DFT results

| Compound | Space group | Functional | Remark | Total moment μ_tot [μB per formula unit] |
|---|---|---|---|---|
| Ge2Os2Th | P4/nmm, #129 | DFT (r2SCAN) | - | 0.00 |
| rock salt IRb | Fm-3m, #225 | DFT-PBE | - | 0.00 |
| BaCl8Ga2U | Pmmm, #47 | r²SCAN+rVV10 | - | 2.00 |
| CoCu | P-3m1 | DFT (r2SCAN) | - | 0.00 |
| BGaMnO5 | P2_1/c, #14 | r²SCAN+U | - | 3.00 |
| K7SbTe13Ti7 | R3, #146 | DFT (r2SCAN) | the magnetic order is undecided | 6.00 |
| Cl3FSi | Pnma, #62 | r²SCAN+D4 | - | 0.00 |
| Fe2HgPd12Zn | I4/mmm, #139 | DFT (LDA) | another spin order may be lower | 8.31 |
| monoclinic CrS | - | rev-vdW-DF2 | in its own antiferromagnetic order | 0.00 |
| CoMn2Ni3W6 | P4mm, #99 | DFT (r2SCAN) | another spin order may be lower | 4.50 |
| Al3Br2Li2NaSb2Te2 | Pmc2_1, #26 | r²SCAN+rVV10 | - | 0.00 |
| AgF2 | Cmce, #64 | DFT (r2SCAN) | - | 0.00 |
| MgTe2 | Pnnm, #58 | r²SCAN+rVV10 | - | 0.00 |
| O4PoTi | Cmc2_1, #36 | HSEsol | - | 0.00 |
| AgP3Ru2 | Pm, #6 | r²SCAN+rVV10 | the magnetic order is undecided | 0.03 |
| Mn3NiPd12 | P4/mmm | DFT (r2SCAN) | - | 17.00 |
| Be2Ta | P6/mmm, #191 | DFT (r2SCAN) | - | 0.00 |
| IrMnRuTi | F-43m, #216 | r²SCAN+rVV10 | - | 0.00 |
| CoCrIrPdPtZn3 | P4mm, #99 | DFT (r2SCAN) | - | 1.83 |
| ZnAlAsS | I212121 | DFT (r2SCAN) | - | 0.00 |
| InV3O9 | C2/c | r²SCAN+U | - | 0.00 |
| InP2Tl | R3m, #160 | DFT (r2SCAN) | - | 0.00 |
| CsHg2I8Ti | P-1, #2 | r²SCAN+U+rVV10 | - | 0.00 |
| CFe3In | Pm-3m, #221 | RPBE | another spin order may be lower | 3.56 |